With r²SCAN, we obtain for intermetallic Li3Hg (Fm-3m, no. 225) a plasma frequency of 6.82 eV, a rms Fermi velocity of 8.86 ×10⁵ m/s and a resistivity times mean free path of 9.78 ×10⁻¹⁶ Ω m².
With r²SCAN+rVV10, we obtain for K2PuI4Cl2 (C2/m, no. 12) a volume of 37.9 Å³ per atom.
With r²SCAN, we obtain for intermetallic Pd2AgAu (R3m, no. 160) a states at the Fermi level per eV per atom of its element (Pd 4d) of 1.15, a states at the Fermi level per eV per atom of its element (Ag 4d) of 0.044 and a states at the Fermi level per eV per atom of its element (Au 5d) of 0.083.
With r²SCAN+U, we obtain for the yttrium vanadium oxide Y2V2O7 (P-1, no. 2) (300 K) a lattice thermal conductivity (a) of 6.5 W/(m K), a lattice thermal conductivity (b) of 6.4 W/(m K) and a lattice thermal conductivity (c) of 6.6 W/(m K).